| crystal | symmetry | functional | result |
|---|---|---|---|
| Eu4OCl6 | P63mc | PBE+U | volume of the conventional unit cell 574.4 Å³; number of atoms in the cell 22 |
| monoclinic MoWNb$_{2}$C$_{4}$ | Cm | PET-OMat-S (machine-learned potential) | volume of the conventional unit cell (16 atoms) 177.8 Å³ |
| trigonal Sc$_{3}$OCl$_{7}$ | P3m1 | r2SCAN+rVV10 | volume of the conventional unit cell (11 atoms) 253.4 Å³ |
| Ba2Ag2In | Immm | HSE | volume of the conventional unit cell (10 atoms) 324.2 Å³ |
| monoclinic ZnHgCdTe$_{3}$ | C2 | MACE-MPA-0 (machine-learned potential) | volume of the conventional unit cell 413.1 Å³; number of atoms in the cell 12; volume per atom 34.42 Å³ |
| orthorhombic GaNb$_{3}$C | Cmcm | PET-OMat-S (machine-learned potential) | volume of the conventional unit cell (Z = 4) 302.8 Å³; volume per atom 15.14 Å³ |
| Mo5Cr4 | I4/mmm | LDA | volume of the conventional unit cell 239.9 Å³; number of atoms in the cell 18 |
| rhombohedral ordered Cd$_{0.6}$Hg$_{0.4}$S | R3m | LDA | volume of the conventional unit cell (hexagonal axes, 30 atoms) 736.6 Å³ |
| orthorhombic CuLiO | Cmme | GGA-PBEsol | volume of the conventional unit cell 145.6 Å³; number of atoms in the cell 12 |
| tetragonal Rh$_{2}$TiSc$_{3}$ | P4mm | r2SCAN+SOC | volume of the conventional unit cell (Z = 1) 111.0 Å³; volume per atom 18.51 Å³ |
| LuIrAl | P-62m | r2SCAN+SOC | volume of the conventional unit cell (Z = 3) 163.6 Å³ |
| tetragonal VFeSr$_{3}$O$_{7}$ | I4mm | PBE+U | volume of the conventional unit cell (Z = 2) 317.3 Å³ |
| orthorhombic molybdenum trioxide | Fdd2 | r²SCAN | volume of the conventional unit cell (Z = 32) 1930 Å³ |
| orthorhombic AgS$_{2}$TaO$_{7}$ | Cmcm | rev-vdW-DF2 | volume of the conventional unit cell (Z = 4) 606.8 Å³ |
| orthorhombic VHfCo$_{4}$Si$_{4}$ | Cmmm | PET-OMat-S (machine-learned potential) | volume of the conventional unit cell (Z = 2) 259.0 Å³; volume per atom 12.95 Å³ |
| tetragonal Sn$_{2}$GaI$_{5}$ | I4/mcm | r2SCAN+rVV10 | volume of the conventional unit cell (32 atoms) 1139 Å³ |